Simulation summary

Compound & Symmetry & Functional & Bulk modulus B [GPa] \\
\hline
BaIrAl₂ & No. 63 & r²SCAN & 64 \\
Ti4BiN2S & P-6m2 & PET-OMAD-S (machine-learned potential) & 145 \\
Sc₂ZrFe₂Ru₄Sb₃ & No. 139 & PBEsol & 194 \\
Ti8C2N3 & C2/m & r²SCAN & 192 \\